Computed values

| crystal | space group | theory | unit-cell volume [Å³] | number of atoms in the cell |
|---|---|---|---|---|
| WRu6Ti5 | No. 65 | DFT-HSE06 | 343.1 | 24 |